{"formula": "rhombohedral SnNa2GeI3Br3", "sg": "R3", "xc": "r2SCAN+rVV10", "unit cell volume (hexagonal axes) [Å³]": 1063, "number of formula units Z": 3, "volume per atom [Å³]": 35.42}
{"formula": "trigonal Al2ZnNi2", "sg": "P-3m1", "xc": "PET-OMat-S (machine-learned potential)", "unit-cell volume [Å³]": 69.42, "number of atoms in the cell": 5, "volume per atom [Å³]": 13.88}
{"formula": "monoclinic GaIn2Cu3O6", "sg": "C2/m", "xc": "DFT-PBEsol", "unit cell volume [Å³]": 303.2, "number of atoms in the cell": 24}
{"formula": "Pd3Sb2Se2", "sg": "P-3m1", "xc": "DFT-r2SCAN", "cell volume V (7 atoms) [Å³]": 144.8, "volume per atom [Å³]": 20.69}
{"formula": "LiYSe2", "sg": "R3m", "xc": "SG4", "unit cell volume (hexagonal axes, 12 atoms) [Å³]": 277.9}
{"formula": "Cd4MgO5", "sg": "I4/m", "xc": "DFT-PBEsol", "unit-cell volume [Å³]": 247.7, "number of formula units Z": 2}
{"formula": "tetragonal Ga2BeTe4", "sg": "I-4", "xc": "r2SCAN+rVV10", "unit cell volume (Z = 2) [Å³]": 396.5}
{"formula": "monoclinic Ti2Sc2O7", "sg": "C2/m", "xc": "SevenNet-0+D3(BJ) (machine-learned potential)", "volume of the unit cell [Å³]": 289.5, "number of atoms in the cell": 22}
{"formula": "trigonal Zn3CdBe4Se8", "sg": "P3m1", "xc": "DFT-PBEsol", "volume of the conventional unit cell (16 atoms) [Å³]": 323.1, "volume per atom [Å³]": 20.19}
{"formula": "monoclinic In8Ag8Te15Se", "sg": "C2", "xc": "HSEsol", "unit cell volume [Å³]": 2076, "number of atoms in the cell": 64}
{"formula": "Cu3BrI2", "sg": "Imm2", "xc": "PET-OMAD-S (machine-learned potential)", "conventional cell volume (12 atoms) [Å³]": 297.7}
{"formula": "monoclinic CdMgTeS", "sg": "Pm", "xc": "BLYP", "unit-cell volume (8 atoms) [Å³]": 260.2}
{"formula": "MgMnNi4Au2N2", "sg": "I4/mmm", "xc": "HISS", "remark": "not the ground state; doubtful", "cell volume [Å³]": 242.8, "number of atoms in the cell": 20}
{"formula": "orthorhombic Ni3La4O9", "sg": "Cmc21", "xc": "r2SCAN+U", "conventional cell volume (Z = 4) [Å³]": 865.9}
{"formula": "CoPdGe2Si2", "sg": "R3m", "xc": "DFT-PBEsol", "cell volume V (hexagonal axes, 18 atoms) [Å³]": 270.8}
{"formula": "TiTaFeB2", "sg": "Cmmm", "xc": "DFT-r2SCAN", "cell volume V (20 atoms) [Å³]": 215.6}
{"formula": "cubic AlTi3N4", "sg": "Pm-3m", "xc": "DFT-PBEsol", "volume of the unit cell [Å³]": 73.11, "number of atoms in the cell": 8, "volume per atom [Å³]": 9.139}
{"formula": "orthorhombic InAg3Rb2", "sg": "Pmma", "xc": "DFT-r2SCAN", "unit cell volume (12 atoms) [Å³]": 360.6}
{"formula": "orthorhombic PtZrGe", "sg": "Pnma", "xc": "DFT-r2SCAN", "unit cell volume (12 atoms) [Å³]": 205.6, "volume per atom [Å³]": 17.13}
{"formula": "Ca2Pt5Si3", "sg": "Ibam", "xc": "DFT-r2SCAN", "cell volume V (Z = 4) [Å³]": 712.4, "volume per atom [Å³]": 17.81}
{"formula": "trigonal CrMnTlI6", "sg": "P-31c", "xc": "r2SCAN+U+rVV10", "unit cell volume (Z = 2) [Å³]": 634.1, "volume per atom [Å³]": 35.23}
{"formula": "Cs2PbO3", "sg": "Cmcm", "xc": "HSEsol", "volume of the conventional unit cell [Å³]": 519.1, "number of atoms in the cell": 24, "volume per atom [Å³]": 21.63}
{"formula": "hexagonal thallium", "sg": "P63/mmc", "xc": "revTPSS", "unit cell volume (2 atoms) [Å³]": 57.26, "volume per atom [Å³]": 28.63}
{"formula": "orthorhombic VW2C2Si", "sg": "Amm2", "xc": "DFT-PBEsol", "cell volume (12 atoms) [Å³]": 140.0}